First-principles data

Within r²SCAN, LaNi₂P₂ [No. 139] is found to have a unit cell volume (Z = 2) of 154.4 Å³.
Cd₂HgS₂Se [No. 8] was studied in HSE, where its unit cell volume equals 321.1 Å³ and its number of atoms in the cell equals 12.
In4P2AsSb [Cm] was studied in PET-OMat-S (machine-learned potential), where its unit cell volume (16 atoms) equals 473.2 Å³.
MoHfTaC₃ [No. 44] was studied in HSE, where its unit cell volume (Z = 2) equals 133.4 Å³ and its volume per atom equals 11.12 Å³.